Calculated properties

Within Boltzmann equation in PET-MAD, on a structure that the potential relaxed and DFT didn't, with As's mass set to 121.8, Li$_2$CuAs in F-43m, #216 (temperature: 300, mass of: As, mass: 121.8) is found to have a MLIP-BTE ⟨κ$_l$⟩ at room temperature with one element assigned a different mass of 4.42 W/m·K, a largest principal value of the MLIP-BTE lattice thermal conductivity tensor at room temperature after mass substitution on one element of 4.42 W/m·K, a phonon thermal conductivity κ$_{ph}$ in the lowest-κ direction at room temperature, from the Boltzmann equation with an ML potential and a modified mass for one element of 4.42 W/m·K, a κ$_{lat}$ anisotropy (max/min) at room temperature from the phonon BTE using an ML potential, with mass substitution on one element of 1.00, an isotopically pure κ$_{lat}$ at room temperature (orientational average, phonon BTE, machine-learned force field, mass substitution on one element) of 4.49 W/m·K and a phonon ⟨Γ/ω⟩ at room temperature (MLIP, BTE, modified mass for one element) of 2.59 %.

Within Boltzmann equation in PET-MAD, on a structure that the potential relaxed and DFT didn't, with Be's mass set to 65.4, Be5Se4S in I-4m2 (temperature: 300, mass of: Be, mass: 65.4) is found to have a MLIP-BTE ⟨κ$_l$⟩ at room temperature with one element assigned a different mass of 31.62 W/m·K, a largest principal value of the MLIP-BTE lattice thermal conductivity tensor at room temperature after mass substitution on one element of 35.47 W/m·K, a phonon thermal conductivity κ$_{ph}$ in the lowest-κ direction at room temperature, from the Boltzmann equation with an ML potential and a modified mass for one element of 23.92 W/m·K, a κ$_{lat}$ anisotropy (max/min) at room temperature from the phonon BTE using an ML potential, with mass substitution on one element of 1.48, an isotopically pure κ$_{lat}$ at room temperature (orientational average, phonon BTE, machine-learned force field, mass substitution on one element) of 32.67 W/m·K and a phonon ⟨Γ/ω⟩ at room temperature (MLIP, BTE, modified mass for one element) of 0.62 %.